## Mg3Pb3Se5Te [#156]
HSE results
calculated smallest direct gap: 1.919 eV
hole mass (harmonic mean over directions): 0.935 m_e

## thenardite-type cadmium orthosilicate, (001) surface, d_slab = 5.9 Å
MS-B86bl results
calculated smallest direct gap: 1.669 eV

## CaP2Zn2 [#164], uniaxial strain ε = +3% along [11-20]
GLLB-SC results
calculated smallest direct gap: 1.272 eV

## As2STe2 [#166], at 4 GPa
HSE06+D3(BJ) results
calculated smallest direct gap: 0.659 eV